Simulation summary

Compound, Space group, Method, r2SCAN isobaric heat capacity at room temperature [J/(mol K)], measured
HoIn, Pm-3m, "r2SCAN, quasi-harmonic to first order, at constant pressure, with the electrons' part, if any", 50.8, -
tetragonal Ga16Co3Y4, P4/mmm, "r2SCAN, quasi-harmonic to first order, at constant pressure, with the electrons' part, if any", 557, -
Ti2GeC MAX phase, P63/mmc, "r2SCAN, quasi-harmonic to first order, at constant pressure, with the electrons' part, if any", 81.6, -
rhombohedral Ni7Y2, -, "r2SCAN, quasi-harmonic to first order, at constant pressure, with the electrons' part, if any", 218.7, -
zinc-blende aluminum nitride (AlN), -, "r2SCAN, quasi-harmonic to first order, at constant pressure, with the electrons' part, if any", 30.0, "AlN (P63mc): heat capacity 30.2 J/(mol K) (300 K, tabulated as constant-volume specific heat)"
Al16SiSb15, I-43m, "r2SCAN, quasi-harmonic to first order, at constant pressure, with the electrons' part, if any", 733, -
chalcopyrite zinc silicon phosphide (ZnSiP2), I-42d, "r2SCAN, quasi-harmonic to first order, at constant pressure, with the electrons' part, if any", 83.6, -
orthorhombic Ga2SiO5, Pnnm, "r2SCAN, quasi-harmonic to first order, at constant pressure, with the electrons' part, if any", 136.8, -
Mg6ZnBe5Si6O24, P1, "r2SCAN, quasi-harmonic to first order, at constant pressure, with the electrons' part, if any", 655, -
karrooite (magnesium dititanate) (MgTi2O5), -, "r2SCAN, quasi-harmonic to first order, at constant pressure, with the electrons' part, if any", 148.0, heat capacity 146.65 J/(mol K) (298 K)
rhombohedral TaHfC2, R-3m, "r2SCAN, quasi-harmonic to first order, at constant pressure, with the electrons' part, if any", 76.0, -
GdNi3Al9, R32, "r2SCAN, quasi-harmonic to first order, at constant pressure, with the electrons' part, if any", 291, -
tetragonal ordered Mg0.625Zn0.375O, P4/mmm, "r2SCAN, quasi-harmonic to first order, at constant pressure, with the electrons' part, if any", 40.0, -
cubic Ru2Ta4C, Fd-3m, "r2SCAN, quasi-harmonic to first order, at constant pressure, with the electrons' part, if any", 162.4, -
orthorhombic ordered In0.5Al0.5N, Pna2_1, "r2SCAN+rVV10, quasi-harmonic to first order, at constant pressure, with the electrons' part, if any", 34.6, -
cubic TiFeTe, F-43m, "r2SCAN, quasi-harmonic to first order, at constant pressure, with the electrons' part, if any", 68.7, -
Y3Ge5, Fdd2, "r2SCAN, quasi-harmonic to first order, at constant pressure, with the electrons' part, if any", 197.6, -
double perovskite ScSr2SbO6, P2_1/c, "r2SCAN, quasi-harmonic to first order, at constant pressure, with the electrons' part, if any", 202, -
orthorhombic Sc3BiTe2, Immm, "r2SCAN+rVV10, quasi-harmonic to first order, at constant pressure, with the electrons' part, if any", 150.0, -
cubic PbY3C, Pm-3m, "r2SCAN, quasi-harmonic to first order, at constant pressure, with the electrons' part, if any", 117.0, -
cubic ZnCu3, Pm-3m, "r2SCAN, quasi-harmonic to first order, at constant pressure, with the electrons' part, if any", 98.4, -
cubic Co3FeLu2, P4_332, "r2SCAN, quasi-harmonic to first order, at constant pressure, with the electrons' part, if any", 148.2, -
orthorhombic nickel germanide (NiGe), -, "r2SCAN, quasi-harmonic to first order, at constant pressure, with the electrons' part, if any", 48.0, -
tetragonal ZnFe4Ta2Si, P4/mmm, "r2SCAN+rVV10, quasi-harmonic to first order, at constant pressure, with the electrons' part, if any", 179.2, -
double perovskite Ba2MnWO6, Fm-3m, "r2SCAN, quasi-harmonic to first order, at constant pressure, with the electrons' part, if any", 209, -
hexagonal CrBa3N3, P6_3/m, "r2SCAN, quasi-harmonic to first order, at constant pressure, with the electrons' part, if any", 148.4, -
tetragonal BeLi6O4, P4_2/nmc, "r2SCAN, quasi-harmonic to first order, at constant pressure, with the electrons' part, if any", 187, -
L12 Rh3Ta, -, "r2SCAN, quasi-harmonic to first order, at constant pressure, with the electrons' part, if any", 97.2, -
triclinic Al6Be2O11, P-1, "r2SCAN, quasi-harmonic to first order, at constant pressure, with the electrons' part, if any", 294, -
monoclinic V5S8 (pentavanadium octasulfide), C2/m, "r2SCAN, quasi-harmonic to first order, at constant pressure, with the electrons' part, if any", 294, -
Zr3Mn4Ge4, Immm, "r2SCAN, quasi-harmonic to first order, at constant pressure, with the electrons' part, if any", 264, -
Ca3Ga4O9, Cmm2, "r2SCAN, quasi-harmonic to first order, at constant pressure, with the electrons' part, if any", 310, -